Computed values

According to r²SCAN+rVV10, Pnma P2O5(100) on I-42d CuAlTe2(110) has a W_sep of 0.0928 J m-2, a shortest film–substrate distance of 2.02 Å and a dipole-induced potential shift at the interface of -0.963 eV.
According to AM05, MgYZn2In (I-4m2, No. 119) has a lowest zone-center optical phonon frequency (negative if imaginary) of 99.97 1/cm.
At the r²SCAN+rVV10 level, bilayer CoSb2O3Br2 shows a work of separation W_sep of 0.254 J m-2, a k_s of 10.5 GPa/nm and a vertical separation Δz from the lower layer's top atom to the upper layer's bottom atom of 2.049 Å.
At the r²SCAN level, Mn2Co4GaSi (R-3m, No. 166) shows a Mn local moment of 2.97 μB, a Ga local moment of -0.07 μB and a Si local moment of -0.07 μB.
At the r²SCAN level, HfZrCSe (P-6m2, No. 187) shows a reflectivity at 450 nm of 35 %, a reflectivity at 550 nm of 44 %, a reflectivity at 633 nm of 52 % and a reflectivity at 650 nm of 53 %.
At the r²SCAN level, YPt2In7 (I4/mmm, No. 139) shows a volume per atom of 22.9 Å³/atom.
According to r²SCAN + spin-orbit coupling, n-type conduction in NH4NaPO3F·H2O (Pc, No. 7) has a (PF/τ)_max (300 K) of 3.0 ×10¹⁰ W/(m K² s), a (PF/τ)_max (600 K) of 8.4 ×10¹⁰ W/(m K² s) and a (PF/τ)_max (900 K) of 15 ×10¹⁰ W/(m K² s).
At the r²SCAN + spin-orbit coupling level, holes in Cu2ZnGeSe2S2 (Fmm2, No. 42) (remark: The undoped crystal's own electrons and holes change the coefficient by 10 μV/K or more up to 10¹⁸ per cm³ at 600 K and up to 10¹⁹ at 900 K, and the second set's often at heavier doping and lower temperature too. Those values, of which some even have their sign reversed, hang on the gap, and on giving electrons and holes the same relaxation time. r2SCAN usually makes a gap too narrow. HSE06 gives these bands a gap of 1.13 eV) shows a Seebeck coefficient (1e+18 cm⁻³ doping, 300 K) of 474 μV K⁻¹, a Seebeck coefficient (1e+19 cm⁻³ doping, 300 K) of 283 μV K⁻¹, a Seebeck coefficient (1e+20 cm⁻³ doping, 300 K) of 133 μV K⁻¹ and a Seebeck coefficient (1e+21 cm⁻³ doping, 300 K) of 70 μV K⁻¹.
At the r²SCAN level, Ba2SrO3 (103) (Fddd, No. 70) (top layer Ba2SrO3, then Ba2SrO3, from the bulk band edges) shows a surface electron affinity (EA) of 0.78 eV.
According to r²SCAN+rVV10, the L12 VRh3 (110)/rhombohedral Bi2Se3 (0001) interface has a shortest film–substrate distance of 2.46 Å and a dipole-induced potential shift at the interface of -0.74 eV.
At the r²SCAN level, Ca3Ag (Cmcm, No. 63) shows an elastic constant C11 of 33.9 GPa, an elastic constant C12 of 21.4 GPa, an elastic constant C13 of 21.0 GPa, an elastic constant C22 of 34.2 GPa, an elastic constant C23 of 15.4 GPa and an elastic constant C33 of 32.3 GPa.
At the GFN1-xTB (tight binding) level, MoSi5Ge6 (P3m1) shows a lowest zone-center optical phonon frequency (negative if imaginary) of 28.42 1/cm.
At the r²SCAN level, Li2CuNbS4 (100) (I-4, No. 82) shows a surface energy σ of 0.41 J m-2.
According to r²SCAN, Ni8IrS8 (Fm-3m, No. 225) has a Ni 3d partial density of states at the Fermi level per eV per Ni atom of 0.81, an Ir 5d partial density of states at the Fermi level per eV per Ir atom of 0.39 and a S 3p partial density of states at the Fermi level per eV per S atom of 0.49.
According to HSE06, HfAuAl (F-43m) has a theoretical minimum direct band gap of 1.13 eV, a theoretical band gap with SOC of 0.86 eV and a theoretical minimum direct band gap with spin-orbit coupling of 1.18 eV.
At the r²SCAN + spin-orbit coupling level, holes in B-niobium pentoxide shows a (PF/τ)_max (300 K) of 9.2 ×10¹⁰ W/(m K² s), a (PF/τ)_max (600 K) of 19 ×10¹⁰ W/(m K² s) and a (PF/τ)_max (900 K) of 27 ×10¹⁰ W/(m K² s).